DFT results

Crystal, Space group, Functional, Result
PbMo6O12, "I4/m, No. 87", HSE06, unit cell volume (76 atoms) 890.0 Å³
SrBr3, "P-1, No. 2", r2SCAN+SOC, volume of the unit cell (Z = 2) 288.5 Å³; volume per atom 36.06 Å³
FrNa4Br5, "Immm, No. 71", HSE06, unit cell volume (20 atoms) 658.8 Å³
BaSrMgS2I2, "I4mm, No. 107", LDA, unit-cell volume 399.8 Å³; number of atoms in the cell 14; volume per atom 28.56 Å³
Ti3Mo3Si4, Amm2, PET-MAD-S 1.6 (machine-learned potential), cell volume (Z = 2) 291.7 Å³; volume per atom 14.59 Å³
Rb3AuBr2, "I4/mmm, No. 139", MS1, volume of the unit cell 525.1 Å³; number of atoms in the cell 12; volume per atom 43.76 Å³
Ga3AlAsP2Sb, "Cm, No. 8", PET-OMAD-S (machine-learned potential), conventional cell volume 363.7 Å³; number of atoms in the cell 16
La4Zn3Ge, "P4/mmm, No. 123", r²SCAN, unit cell volume (Z = 1) 213.1 Å³; volume per atom 26.64 Å³
ZrO2, P42/nmc, PET-MAD-S 1.6 (machine-learned potential), unit-cell volume (6 atoms) 67.85 Å³; volume per atom 11.31 Å³
CsZnAs, P-6m2, PET-OMat-S+D3(BJ) (machine-learned potential), volume of the unit cell (3 atoms) 91.37 Å³
LuOI, "P4/nmm, No. 129", r²SCAN, cell volume V 141.5 Å³; number of atoms in the cell 6; volume per atom 23.59 Å³
LaAgPt2Tl2, "Cccm, No. 66", AM05, unit cell volume 518.0 Å³; number of formula units Z 4
Al7N2P4As, "R3m, No. 160", GGA-PBEsol, unit cell volume (hexagonal axes) 742.4 Å³; number of formula units Z 3
NbMoN, "P4/nmm, No. 129", HSE06, unit-cell volume 73.10 Å³; number of atoms in the cell 6
LiYbGaF6, "P-31c, No. 163", r²SCAN, conventional cell volume 223.9 Å³; number of atoms in the cell 18
Li5AsO, Pnma, r²SCAN, unit cell volume 342.4 Å³; number of formula units Z 4